DFT results

We ran DFT-r2SCAN on orthorhombic TmNiGa [Pnma, #62] and found that its resistivity–mean free path product along the worst axis is 27.0 ×10⁻¹⁶ Ω m².